DFT results

Calculations on 121Sb Mössbauer spectroscopy of TlK2SbCl6 (space group R3) with r²SCAN+rVV10 yield an isomer shift against InSb (Sb) of -10.31 mm/s, a quadrupole coupling (Sb) of 0.79 mm/s, a field gradient Vzz (Sb) of -1.79 ×10²¹ V/m² and a field gradient's asymmetry (Sb) of 0.00. Calculations on 121Sb Mössbauer spectroscopy of LaK3Sb2O6 (space group P-3m1) with DFT (r2SCAN) yield an isomer shift against InSb (Sb) of 0.52 mm/s, a quadrupole coupling (Sb) of 13.90 mm/s, a field gradient Vzz (Sb) of -31.7 ×10²¹ V/m² and a field gradient's asymmetry (Sb) of 0.00. With r²SCAN+rVV10, we obtain for the 121Sb Mössbauer spectrum of Ba2Pt4Bi3Sb (space group P-4m2) an isomer shift against InSb (Sb) of -0.12 mm/s, a quadrupole coupling (Sb) of 5.42 mm/s, a field gradient Vzz (Sb) of -12.4 ×10²¹ V/m² and a field gradient's asymmetry (Sb) of 0.00. Calculations on 121Sb Mössbauer spectroscopy of Au3Tb3Sb4 (space group I-43d) with DFT (r2SCAN) yield an isomer shift against InSb (Sb) of 0.48 mm/s, a quadrupole coupling (Sb) of 9.77 mm/s, a field gradient Vzz (Sb) of -22.3 ×10²¹ V/m² and a field gradient's asymmetry (Sb) of 0.00. Calculations on 121Sb Mössbauer spectroscopy of SbSAt (space group Pnma) with r²SCAN+rVV10 yield an isomer shift against InSb (Sb) of -6.13 mm/s, a quadrupole coupling (Sb) of 7.96 mm/s, a field gradient Vzz (Sb) of -18.2 ×10²¹ V/m² and a field gradient's asymmetry (Sb) of 0.03. Calculations on 121Sb Mössbauer spectroscopy of Bi2InAu4Sb (space group I4/mmm) with r²SCAN+rVV10 yield an isomer shift against InSb (Sb) of -2.06 mm/s, a quadrupole coupling (Sb) of -2.22 mm/s, a field gradient Vzz (Sb) of 5.07 ×10²¹ V/m² and a field gradient's asymmetry (Sb) of 0.01. Calculations on 121Sb Mössbauer spectroscopy of Nd2Sb (space group I4/mmm) with r²SCAN+rVV10 yield an isomer shift against InSb (Sb) of 1.65 mm/s. Calculations on the 121Sb Mössbauer spectrum of Ta12Sn3Sb (space group Pmmm) with DFT (r2SCAN) yield an isomer shift against InSb (Sb) of 3.71 mm/s, a quadrupole coupling (Sb) of 0.29 mm/s, a field gradient Vzz (Sb) of -0.67 ×10²¹ V/m² and a field gradient's asymmetry (Sb) of 0.63. Calculations on 121Sb Mössbauer spectroscopy of MnSbO4 (space group I41md) with DFT (r2SCAN) yield an isomer shift against InSb (Sb) of 8.19 mm/s. Calculations on 121Sb Mössbauer spectroscopy of Ni4GeSb (space group Cmcm) with DFT (r2SCAN) yield an isomer shift against InSb (Sb) of 2.42 mm/s, a quadrupole coupling (Sb) of -2.28 mm/s, a field gradient Vzz (Sb) of 5.20 ×10²¹ V/m² and a field gradient's asymmetry (Sb) of 0.06. Calculations on the 121Sb Mössbauer spectrum of Ti6SnSb (space group Amm2) with DFT (r2SCAN) yield an isomer shift against InSb (Sb) of 2.74 mm/s, a quadrupole coupling (Sb) of -1.61 mm/s, a field gradient Vzz (Sb) of 3.67 ×10²¹ V/m² and a field gradient's asymmetry (Sb) of 0.55. With DFT (r2SCAN), we obtain for 121Sb Mössbauer spectroscopy of Sr5Ge2Sb (space group I4/mcm) an isomer shift against InSb (Sb) of 1.36 mm/s, a quadrupole coupling (Sb) of -2.09 mm/s, a field gradient Vzz (Sb) of 4.76 ×10²¹ V/m² and a field gradient's asymmetry (Sb) of 0.00. Calculations on 121Sb Mössbauer spectroscopy of Cu8Sb (space group I4/mmm) with DFT (r2SCAN) yield an isomer shift against InSb (Sb) of 1.11 mm/s, a quadrupole coupling (Sb) of 2.12 mm/s, a field gradient Vzz (Sb) of -4.84 ×10²¹ V/m² and a field gradient's asymmetry (Sb) of 0.00. With r²SCAN+rVV10, we obtain for 121Sb Mössbauer spectroscopy of Pt2BaSb2 (space group C2/m) an isomer shift against InSb (Sb) of 0.08 mm/s, a quadrupole coupling (Sb) of -9.15 mm/s, a field gradient Vzz (Sb) of 20.9 ×10²¹ V/m² and a field gradient's asymmetry (Sb) of 0.40.